DFT results

Crystal & Space group & Theory & Maximum thickness-shear electromechanical coupling coefficient k² [%] & Maximum effective transverse piezoelectric stress constant of a clamped thin film [C/m2] & Highest piezoelectric harvester figure of merit [GPa] \\
\hline
Zn2Ga2O5 & R3m & r²SCAN & 0.6 & 0.30 & 0.9 \\
ScNbSi2O8 & I-4m2 & r²SCAN & 2.7 & 0.76 & 4.5 \\